DFT results

Tl2Cs2Te2Se (space group C2/m) was studied in r²SCAN+rVV10, where its states at Fermi level with spin-orbit coupling equals 0.09 per eV per atom.
FeAgF5 (space group C2/c) was studied in r²SCAN+U shifted to the HSE06 gap, where its refractive index at 589 nm (at 22° from a) equals 1.64, its refractive index at 589 nm (at 32° from c) equals 1.88 and its refractive index at 589 nm (along b) equals 2.04.
IrLaBaO6 (space group P312) was studied in r²SCAN, where its states at the Fermi level per eV per atom of its element (Ba 5d) equals 0.12, its states at the Fermi level per eV per atom of its element (La 5d) equals 0.081, its states at the Fermi level per eV per atom of its element (La 4f) equals 0.046, its states at the Fermi level per eV per atom of its element (Ir 5d) equals 1.74 and its states at the Fermi level per eV per atom of its element (O 2p) equals 0.53.
Within r²SCAN, Ba3YIn2O6 (space group P-3m1) is found to have a field gradient Vzz (Y) of -3.15 ×10²¹ V/m², a field gradient's asymmetry (Y) of 0.00, a field gradient Vzz (In) of -9.33 ×10²¹ V/m², a field gradient's asymmetry (In) of 0.00, a quadrupole coupling size (In) of 174 MHz and a highest NQR line (In) of 29.0 MHz.
Within r²SCAN, Sc3La (space group P-6m2) is found to have a mean Bader basin volume (La) of 35.0 Å³ and a mean Bader basin volume (Sc) of 23.1 Å³.
Within r²SCAN, L12 Cu3Pd is found to have a bulk modulus of 169 GPa.
Within r²SCAN, ordered NaBr0.25Cl0.75 (space group Pm-3m) is found to have a r2SCAN gap without the coupling of 5.66 eV.
Within Boltzmann equation in r²SCAN+U, InCrB2O6 (space group R-3) is found to have a share of the lattice thermal conductivity that is tunnelling between modes at 300 K by the Boltzmann equation in r2SCAN+U of 1.15 % and a mean width of the phonons, as a share of their frequency, at 300 K by the Boltzmann equation in r2SCAN+U of 0.71 %.